First-principles data

* Li-Pt compound Li<sub>3</sub>Pt<sub>2</sub> in R-3m: DFT-r2SCAN unit-cell volume (hexagonal axes) 215.2 Å³, number of formula units Z 3